Simulation summary

| formula | space group | functional | total magnetic moment per atom [μ_B/atom] |
|---|---|---|---|
| monoclinic VOBrCl | C2, #5 | r²SCAN+U+rVV10 | 0.00 |
| orthorhombic AgMgVO4 | Pnma, #62 | hybrid DFT (HSE06) | 0.00 |
| monoclinic Tl3UPu2Te6 | C2/m, #12 | r²SCAN+rVV10 | 0.00 |
| monoclinic K2SnSe2 | P2_1/c, #14 | r²SCAN+rVV10 | 0.00 |